According to r²SCAN, Al3 Ni1 Y3 in C2/m, monoclinic has a volume of the unit cell (28 atoms) of 623.6 Å³ and a volume per atom of 22.27 Å³.